DFT results

## Hf5Zr3N2 (Ibam)
r²SCAN results
net spin moment (with spin-orbit coupling): 0.48 μB per formula unit

## Ti5Sb3 (P6_3/mcm)
r²SCAN results
net spin moment (with spin-orbit coupling): 1.76 μB per formula unit

## Fe5Ga3Sn2 (Cmcm)
r²SCAN results
net spin moment (with spin-orbit coupling): 11.72 μB per formula unit

## Tl2PbPu3O12 (P-1)
r2SCAN+U results
net spin moment (with spin-orbit coupling): 1.87 μB per formula unit